DFT results

HSE06 run on B2 CoGa (space group Pm-3m) finished: volume of the unit cell = 22.88 Å³, number of formula units Z = 1
PBEsol run on LiNbCoAl (space group F-43m) finished: volume of the unit cell (Z = 4) = 204.8 Å³
PBEsol run on NiAs-type BaO finished: volume of the unit cell (Z = 2) = 80.60 Å³, volume per atom = 20.15 Å³
r2SCAN run on Sc2FeSi2 (space group C2/m) finished: volume of the unit cell = 328.2 Å³, number of formula units Z = 4
LDA run on Cr3MnSn2 (space group P4mm) finished: volume of the unit cell = 80.95 Å³, number of atoms in the cell = 6, volume per atom = 13.49 Å³
r2SCAN+rVV10 run on WSeBr3 (space group C2/m) finished: volume of the unit cell (20 atoms) = 536.8 Å³, volume per atom = 26.84 Å³
r2SCAN run on ZrTiN2 (space group C2/m) finished: volume of the unit cell = 174.5 Å³, number of formula units Z = 4, volume per atom = 10.90 Å³
PBEsol run on Ir2Co3PtAl2 (space group Pmmm) finished: volume of the unit cell = 101.3 Å³, number of atoms in the cell = 8, volume per atom = 12.67 Å³
BEEF-vdW run on CdP2 (space group Pna21) finished: volume of the unit cell = 291.3 Å³, number of formula units Z = 4
BLYP run on LaAuInGa2 (space group Imm2) finished: volume of the unit cell (Z = 2) = 245.2 Å³
r2SCAN run on Ru2Ir3ZnAlSi3 (space group C2/m) finished: volume of the unit cell (40 atoms) = 515.6 Å³
r2SCAN+rVV10 run on WMoSe4 (space group Pmma) finished: volume of the unit cell = 248.9 Å³, number of formula units Z = 2, volume per atom = 20.75 Å³